PBEsol predicts that a neutral Ga vacancy in CuAu-ordered GaAlN2 [P-4m2] (32-atom cell) has a net spin moment of the cell of 3 μB and a largest spin moment on one atom of 0.444 μB. PBE+D3(BJ) predicts that selenium incorporated on the chlorine sublattice in trigonal ordered Zr0.5Ti0.5Cl3 [P-31m] (5.56% Se) has a net spin moment of the cell of 0.469 μB and a largest spin moment on one atom of 0.195 μB. PBE gives bismuth incorporated on the tellurium sublattice (site 1 of 2) in orthorhombic Y4SeSTe4 [Imm2] (1 in 12) (remark: doubtful: the moment doesn't fit the electron count, so bands are partly filled on this k-mesh) a net spin moment of the cell of 0.779 μB and a largest spin moment on one atom of 0.317 μB. PBEsol+D3(BJ) predicts that a neutral C vacancy (4-fold site) in Al6C3N2 [R-3m] (33-atom cell) (remark: doubtful) has a net spin moment of the cell of 0.001 μB. PBE gives silver incorporated on the cadmium sublattice in wurtzite CdS [P6_3mc] (1 in 18) (remark: doubtful) a net spin moment of the cell of 0.279 μB and a largest spin moment on one atom of 0.046 μB. PBEsol predicts that tin incorporated on the indium sublattice (site 1 of 2) in rhombohedral In2AlGaS6 [R3] (1 in 6) (remark: doubtful) has a net spin moment of the cell of 0.250 μB and a largest spin moment on one atom of 0.047 μB.